Simulation summary

formula	space group	theory	result
Sr3Sc2O6 (strontium scandium oxide)	Cmce, orthorhombic	HSE06 hybrid DFT	volume of the conventional unit cell 660.0 Å³; number of formula units Z 4
HfTiLi	P4/nmm	HSE06 hybrid DFT	volume of the conventional unit cell 122.6 Å³; number of atoms in the cell 6
LiBO2 (lithium metaborate)	Cmc21, orthorhombic	r2SCAN meta-GGA	volume of the conventional unit cell (16 atoms) 147.8 Å³; volume per atom 9.240 Å³
Fe-Co-Al compound FeCo4Al	C2/m, monoclinic	r2SCAN meta-GGA	cell volume (Z = 2) 137.0 Å³; volume per atom 11.42 Å³
Cu3Si (tricopper silicide)	P63/mmc, hexagonal	HSE12	cell volume (Z = 2) 96.26 Å³
Sc2Cu3	I4/mmm	DFT-LDA	cell volume 148.8 Å³; number of formula units Z 2
cubic perovskite strontium ferrate(IV)	Pm-3m, cubic	MS-PBEl	unit cell volume 57.36 Å³; number of atoms in the cell 5
WMoN (tungsten molybdenum nitride)	I41md, tetragonal	DFT (PBE)	unit cell volume (12 atoms) 145.7 Å³
MgBeCd4S6	Cm	DFT (PBEsol)	volume of the conventional unit cell (24 atoms) 533.0 Å³; volume per atom 22.21 Å³
LaScAl2O6 (lanthanum scandium aluminum oxide)	R32, rhombohedral	DFT-LDA	unit cell volume (hexagonal axes) 297.6 Å³; number of formula units Z 3
LiTaO3 (lithium tantalate)	Cmcm, orthorhombic	SevenNet-l3i5+D3(BJ) (machine-learned potential)	volume of the unit cell 283.8 Å³; number of formula units Z 4; volume per atom 14.19 Å³
Br1 H1 Mn1 O1	Cmc21, orthorhombic	SevenNet-l3i5 (machine-learned potential)	volume of the unit cell 259.1 Å³; number of atoms in the cell 16
Pb3Ti2SnO9	P4mm	DFT (PBEsol)	cell volume (Z = 1) 193.2 Å³
Al1 B2 Ge1 Hf4	Amm2, orthorhombic	r2SCAN meta-GGA	volume of the conventional unit cell (16 atoms) 279.6 Å³
CdVI4	Cm	DFT (PBEsol)	unit-cell volume (Z = 6) 1429 Å³
SrPt2ZnCd	I-4m2	DFT (PBEsol)	unit cell volume (10 atoms) 207.5 Å³
TaNb4C5	C2/m	PET-OMat-S (machine-learned potential)	volume of the conventional unit cell 227.8 Å³; number of formula units Z 2
Rb3Li2UCl9 (rubidium lithium uranium chloride)	P-3m1, trigonal	r2SCAN+U	volume of the unit cell 426.1 Å³; number of formula units Z 1; volume per atom 28.41 Å³
Pt-Sn compound Pt8Sn	I4/mmm, tetragonal	r2SCAN meta-GGA	volume of the conventional unit cell (Z = 2) 282.5 Å³
Na2O (sodium oxide)	P42/mnm, tetragonal	optB88-vdW	cell volume V (6 atoms) 101.5 Å³
Pd-Pt-Ag compound Pd2PtAg	P4/mmm, tetragonal	DFT-LDA	cell volume V (4 atoms) 58.91 Å³
Sr-Mg-Pt compound SrMgPt	P-62m, hexagonal	r2SCAN meta-GGA	volume of the unit cell 215.7 Å³; number of formula units Z 3
W-Cd compound WCd12	Im-3, cubic	MACE-MPA-0 (machine-learned potential)	volume of the unit cell 577.5 Å³; number of formula units Z 2
Y-Ag-Au compound YAgAu2	Pmmn, orthorhombic	r2SCAN meta-GGA	cell volume V 160.1 Å³; number of formula units Z 2
Au-Ag-In compound AuAg4In	Pm, monoclinic	optB88-vdW	volume of the conventional unit cell 112.5 Å³; number of atoms in the cell 6
Rb2Cd3SnP4	Cm	HSEsol	unit cell volume (Z = 2) 527.6 Å³
TaPt2Si3 (tantalum platinum silicide)	Pmc21, orthorhombic	r2SCAN meta-GGA	cell volume (Z = 2) 183.3 Å³
PbEuSe2 (lead europium selenide)	R-3m, rhombohedral	r2SCAN+rVV10	volume of the conventional unit cell (hexagonal axes, Z = 3) 347.3 Å³
V-Mn-Al compound V3Mn2Al3	Immm, orthorhombic	r2SCAN meta-GGA	cell volume (16 atoms) 224.2 Å³
B19 TiPt	Pmma	vdW-DF-cx	cell volume 60.72 Å³; number of atoms in the cell 4
Ag-In compound Ag5In2	Cccm, orthorhombic	PET-OMat-S (machine-learned potential)	volume of the conventional unit cell (28 atoms) 557.1 Å³
Al4 As4 S1 Zn1	R3m, rhombohedral	HSE06 hybrid DFT	volume of the conventional unit cell (hexagonal axes) 670.1 Å³; number of atoms in the cell 30